We ran PBEsol on caustic soda (NaOH) (R3m) and found that its volume of the unit cell (hexagonal axes) is 89.84 Å³, its number of formula units Z is 3 and its volume per atom is 9.982 Å³. We ran r2SCAN+rVV10 on KCr3S5 (C2/m) and found that its unit cell volume is 676.8 Å³ and its number of formula units Z is 4. When C8H12S4 (P-1) is calculated with PET-OMat-S+D3(BJ) (machine-learned potential), the unit cell volume is 254.3 Å³ and the number of formula units Z is 1. We ran PBEsol on zinc orthosilicate (Zn2SiO4) (I-42m) and found that its unit-cell volume is 171.8 Å³ and its number of atoms in the cell is 14. When ordered Ti0.5Hf0.5O2 (I41/a) is calculated with PBEsol+SOC, the unit cell volume (24 atoms) is 252.0 Å³. When Ga2YN3 (I-4m2) is calculated with LDA, the cell volume is 157.6 Å³ and the number of atoms in the cell is 12. We ran r²SCAN on LuZnAsO (R-3m) and found that its conventional cell volume (hexagonal axes, Z = 6) is 400.5 Å³. When ZrNbWC3 (P3m1) is calculated with PBEsol, the cell volume V (6 atoms) is 67.09 Å³.